{"formula": "H3PS4", "sg": "Cm", "xc": "rev-vdW-DF2", "ΔHf [eV atom⁻¹]": -0.18}
{"formula": "Cu16GeSi7Se16S8", "sg": "Pm", "xc": "r²SCANh", "ΔHf [eV atom⁻¹]": -0.44}
{"formula": "Tl2Ag2TeS", "sg": "P21/m", "xc": "r²SCAN+rVV10", "ΔHf [eV atom⁻¹]": -0.25}
{"formula": "TaNbMo6", "sg": "Amm2", "xc": "r2SCAN", "ΔHf [eV atom⁻¹]": -0.09}
{"formula": "LaZn3As3", "sg": "Pnma", "xc": "r²SCAN+rVV10", "ΔHf [eV atom⁻¹]": -0.71}
{"formula": "RuSi0.109Ge0.891", "sg": "P213", "case": "randomly substituted solid solution", "xc": "r2SCAN", "ΔHf [eV atom⁻¹]": -0.30}
{"formula": "scandium orthovanadate", "sg": "P2/c", "xc": "r2SCAN", "ΔHf [eV atom⁻¹]": -3.12}
{"formula": "Na3Sr3As2Sb", "sg": "P-62m", "xc": "MACE-MPA-0+D3(BJ) (machine-learned potential)", "ΔHf [eV atom⁻¹]": -0.90}
{"formula": "Ga7P2N4Sb", "sg": "R3m", "xc": "PBEsol", "ΔHf [eV atom⁻¹]": -0.18}
{"formula": "MnAl5", "sg": "P-62m", "xc": "r2SCAN", "ΔHf [eV atom⁻¹]": -0.09}
{"formula": "Ir6GaAl5", "sg": "Cmmm", "xc": "r2SCAN", "ΔHf [eV atom⁻¹]": -0.93}
{"formula": "Au2SbI", "sg": "P-1", "xc": "r²SCAN+rVV10", "ΔHf [eV atom⁻¹]": -0.08}